Calculated properties

DFT (r2SCAN) run on monoclinic hafnium dioxide (#14), nearest-neighbor V_{O}–V_{O} pair finished: binding energy Eb (V_{O} (q = -1) + V_{O} (q = -1) → (V_{O}-V_{O}) (q = -2), positive = bound) = 0.45 eV, binding energy Eb (V_{O} (q = -2) + V_{O} (q = -1) → (V_{O}-V_{O}) (q = -3), positive = bound) = 0.48 eV
hybrid DFT (HSE06) run on m-zirconium oxide, nearest-neighbor Al_{Zr}–N_{O} pair (remark: the host may rearrange around N_O(+3)) finished: binding energy Eb (Al_{Zr} (q = -1) + N_{O} (q = +3) → (Al_{Zr}-N_{O}) (q = +2), positive = bound) = 2.86 eV
DFT (r2SCAN) run on diamond-cubic germanium, nearest-neighbor B_{Ge}–F_{i} pair finished: binding energy Eb (B_{Ge} (q = -1) + F_{i} (q = +1) → (B_{Ge}-F_{i}) (q = 0), positive = bound) = 0.76 eV, binding energy Eb (B_{Ge} (q = -1) + F_{i} (q = -1) → (B_{Ge}-F_{i}) (q = -2), positive = bound) = -0.26 eV
hybrid DFT (HSE06) run on β-Ga2O3 (C2/m), Hf on Ga's site next to Hf on Ga's site finished: binding energy Eb (Hf_{Ga} (q = +1) + Hf_{Ga} (q = +1) → (Hf_{Ga}-Hf_{Ga}) (q = +2), positive = bound) = -0.32 eV
hybrid DFT (HSE06) run on 2H-tungsten disulphide, nearest-neighbor O_{S}–H_{i} pair finished: binding energy Eb (EF at the VBM, positive = bound) = 0.81 eV, binding energy Eb (EF at midgap, positive = bound) = 0.81 eV, binding energy Eb (EF at the CBM, positive = bound) = 0.28 eV, binding energy Eb (neutral pair from neutral constituents, positive = bound) = 0.61 eV
PBE0 run on w-aluminium nitride, nearest-neighbor Ga_{Al}–Si_{Al} pair finished: binding energy Eb (Ga_{Al} (q = 0) + Si_{Al} (q = +1) → (Ga_{Al}-Si_{Al}) (q = +1), positive = bound) = 0.03 eV, binding energy Eb (Ga_{Al} (q = 0) + Si_{Al} (q = -1) → (Ga_{Al}-Si_{Al}) (q = -1), positive = bound) = 0.26 eV
DFT (r2SCAN) run on disilicon dinitride oxide (#36), nearest-neighbor Al_{Si}–F_{O} pair finished: binding energy Eb (Al_{Si} (q = -1) + F_{O} (q = +1) → (Al_{Si}-F_{O}) (q = 0), positive = bound) = 1.55 eV, binding energy Eb (Al_{Si} (q = -1) + F_{O} (q = -1) → (Al_{Si}-F_{O}) (q = -2), positive = bound) = -0.45 eV
DFT (r2SCAN) run on sphalerite-type cadmium(II) telluride, nearest-neighbor P_{Te}–P_{Te} pair finished: binding energy Eb (P_{Te} (q = -1) + P_{Te} (q = -1) → (P_{Te}-P_{Te}) (q = -2), positive = bound) = -0.32 eV
PBE0 run on HfZrO4 (Pc), Al on Zr's site next to Sr on Hf's site, an ordered alloy finished: binding energy Eb (Al_{Zr} (q = -1) + Sr_{Hf} (q = -2) → (Al_{Zr}-Sr_{Hf}) (q = -3), positive = bound) = -0.03 eV
hybrid DFT (HSE06) run on B3 aluminium arsenide, nearest-neighbor Te_{As}–H_{i} pair (remark: Te_As–H_i(+2) is lower with its parts further apart) finished: binding energy Eb (Te_{As} (q = +1) + H_{i} (q = +1) → (Te_{As}-H_{i}) (q = +2), positive = bound) = -0.47 eV
hybrid DFT (HSE06) run on low quartz (silicon dioxide), nearest-neighbor Ge_{Si}–S_{O} pair (remark: the host may rearrange around Ge_Si–S_O(-2)) finished: binding energy Eb (Ge_{Si} (q = -1) + S_{O} (q = 0) + e⁻ → (Ge_{Si}-S_{O}) (q = -2), positive = bound) = 1.92 eV
hybrid DFT (HSE06) run on wurtzite zinc(II) oxide (#186), nearest-neighbor Si_{Zn}–H_{i} pair finished: binding energy Eb (EF at the VBM, positive = bound) = -0.93 eV, binding energy Eb (EF at midgap, positive = bound) = -0.93 eV, binding energy Eb (EF at the CBM, positive = bound) = -0.43 eV, binding energy Eb (neutral pair from neutral constituents, positive = bound) = -0.43 eV